With hybrid DFT (HSE06), we obtain for Ti on Hf's site next to interstitial O in monoclinic HfO2 (P21/c) a metastable (0/−1) acceptor level above the valence band of 2.69 eV, a metastable (0/−1) acceptor level below the conduction band of 3.00 eV, a metastable (−1/−2) double acceptor level above the valence band of 2.05 eV and a metastable (−1/−2) double acceptor level below the conduction band of 3.64 eV. With PBE0, we obtain for Sc incorporated on the Hf sublattice adjacent to Ta incorporated on the Hf sublattice (Sc_Hf–Ta_Hf) in ZrHfO₄ (#7) (an ordered alloy) a metastable (−1/−2) double acceptor level above the valence band of 5.63 eV. Calculations on a Ga vacancy adjacent to a H interstitial defect (V_Ga–Hᵢ) in ZnGaInO₄ (#10) (an ordered alloy) with PBE0 yield a metastable (−1/−2) double acceptor level above the valence band of 1.63 eV.